Computed values

Calculations on NpK6O6 (R-3) with r²SCAN+U yield an O NQCC (absolute value) of 1.91 MHz and a highest O NQR frequency of 0.564 MHz.